First-principles data

HSE06 run on 4H-silicon carbide, F–C defect pair (FC–CSi) (remark: shallow levels aren't counted) finished: highest stable charge state q_max = 3 e, most negative stable charge state = -3 e